Simulation summary

formula & symmetry & system & functional & result & experiment \\
\hline
Mg2ScO2(BO3) & Pbam & - & r2SCAN & static relative permittivity 10.7 & - \\
ScInO3 & R-3, #148 & hole-type charge carriers & HSE06+SOC & absolute Seebeck coefficient S(T = 300 K) at doping level N = 1e+19 cm⁻³ 579 uV/K; absolute Seebeck coefficient S(T = 300 K) at doping level N = 1e+20 cm⁻³ 382 uV/K; absolute Seebeck coefficient S(T = 300 K) at doping level N = 1e+21 cm⁻³ 195 uV/K & - \\
C10H18N4O4S3 & P-1, #2 & - & r²SCAN+rVV10 & electron effective mass m* 3.80 m₀ & - \\
Ni2Cu5Zn2 & Cm & - & r2SCAN & Drude plasma frequency 6.42 eV; rms band velocity at the Fermi level 7.12 ×10⁵ m/s; interconnect figure of merit ρλ 8.74 ×10⁻¹⁶ Ω m²; smallest intraband plasma frequency 5.35 eV; max. plasma freq. 7.13 eV; best-axis ρλ 7.34 ×10⁻¹⁶ Ω m² & - \\
cristobalite-type germanium dioxide & P4_12_12, #92 & - & r2SCAN & ΔE_hull 72 meV/atom; cohesive energy (E_coh) 4.93 eV/atom; mass density 3.94 g/cm^3 & GeO2 (phase not stated): cohesive energy 5.01 eV per atom (heats of formation); GeO2 (tetragonal, P42/mnm): density 6.3 g/cm³ \\
C2H3AgClN & P2_1/m, #11 & at 0.5 GPa & HSE06+D3 & calculated smallest direct gap 4.528 eV; hole effective mass (harmonic mean over directions) 2.357 m₀ & - \\
CaCuP & P6_3/mmc, #194 & - & HSE06+SOC & undoped Seebeck coefficient α at room temperature (scattering rate ∝ DOS) 669 uV/K; undoped Seebeck coefficient α at 600 K (scattering rate ∝ DOS) 357 uV/K; undoped Seebeck coefficient α at 900 K (scattering rate ∝ DOS) 254 uV/K & - \\
CaCd2Sb2 & P-3m1, #164 & - & r²SCAN+rVV10 & average second-order on-site IFC of Ca atoms 49 N/m; average second-order on-site IFC of Cd atoms 62 N/m; average second-order on-site IFC of Sb atoms 97 N/m & - \\
Y2Ni4IrGa3 & P-4m2 & - & r2SCAN & n(Y 4d) per atom summed over filled states 2.1; occupied Y 4d band centre relative to E_F -2.72 eV; n(Ni 3d) per atom summed over filled states 8.8; occupied Ni 3d band centre relative to E_F -2.07 eV; n(Ir 5d) per atom summed over filled states 8.1; occupied Ir 5d band centre relative to E_F -3.11 eV & - \\
Zn3Al24O40 & Cm & - & r2SCAN & average QTAIM charge of Zn 1.35 e; average QTAIM charge of Al 2.58 e; average QTAIM charge of O -1.65 e & - \\
BaSr2CrF8 & P-1, #2 & - & r²SCAN+U shifted to the HSE06 gap & 589 nm refractive index for polarization 42° off the c-axis 1.49; index of refraction at 589 nm along a principal axis tilted 49° from a 1.49; index of refraction at 589 nm along a principal axis tilted 42° from a 1.50 & - \\
Rb3AsO4 & Pnma & - & r²SCAN shifted to the HSE06 gap & static refractive index n(0) 1.60; high-frequency relative permittivity 2.57; real refractive index (589 nm) 1.62; long-wavelength birefringence 0.006; refractive-index anisotropy at 589 nm 0.007; V_d 54 & - \\